Simulation summary

## Ni5PdTe8 [F-43m]
DFT-r2SCAN results
unit cell volume (Z = 4): 1250 Å³
volume per atom: 22.33 Å³

## LiBe2F5 [Ccc2]
r2SCAN+rVV10 results
unit cell volume (Z = 4): 377.6 Å³

## RhPd2Pt6 [C2/m]
DFT-r2SCAN results
unit cell volume: 272.0 Å³
number of atoms in the cell: 18

## Y2Rh2Al [Immm]
DFT-r2SCAN results
unit cell volume: 200.9 Å³
number of atoms in the cell: 10